First-principles data

Within DFT (r2SCAN), tetragonal HgCs2F4 [I4/mmm] is found to have a pressure coefficient of the highest zone-center phonon frequency of 26.96 cm⁻¹ per GPa, a Gruneisen parameter of the highest-frequency Gamma-point phonon of 2.67, a Raman pressure coefficient ∂ω/∂p (highest-frequency Raman line) of 4.71 cm⁻¹ per GPa, a γ_min for Γ-point modes with ω > 50 cm⁻¹ of -0.26, a bulk modulus under hydrostatic pressure of 34 GPa and a maximum zone-center phonon frequency without the nonanalytic correction of 342 1/cm.
Within DFT (r2SCAN), PdAu2O4 [Cmmm] is found to have a pressure coefficient of the highest zone-center phonon frequency of 1.37 cm⁻¹ per GPa, a Gruneisen parameter of the highest-frequency Gamma-point phonon of 0.09, a Raman pressure coefficient ∂ω/∂p (highest-frequency Raman line) of 1.20 cm⁻¹ per GPa, a γ_min for Γ-point modes with ω > 50 cm⁻¹ of -0.04, a bulk modulus under hydrostatic pressure of 42 GPa and a maximum zone-center phonon frequency without the nonanalytic correction of 666 1/cm.
VSi2 [Fddd] was studied in DFT (r2SCAN), where its pressure coefficient of the highest zone-center phonon frequency equals 3.51 cm⁻¹ per GPa, its Gruneisen parameter of the highest-frequency Gamma-point phonon equals 1.31, its Raman pressure coefficient ∂ω/∂p (highest-frequency Raman line) equals 3.51 cm⁻¹ per GPa, its γ_min for Γ-point modes with ω > 50 cm⁻¹ equals 0.86, its bulk modulus under hydrostatic pressure equals 180 GPa and its maximum zone-center phonon frequency without the nonanalytic correction equals 482 1/cm.
Within DFT (r2SCAN), tetragonal barium thorium oxide (BaThO3) [P4/mbm] is found to have a pressure coefficient of the highest zone-center phonon frequency of 6.42 cm⁻¹ per GPa, a Gruneisen parameter of the highest-frequency Gamma-point phonon of 1.08, a dω/dP of the highest-frequency Raman mode of 7.38 cm⁻¹ per GPa, a γ_min for Γ-point modes with ω > 50 cm⁻¹ of -1.90, a bulk modulus under hydrostatic pressure of 111 GPa and a maximum zone-center phonon frequency without the nonanalytic correction of 660 1/cm.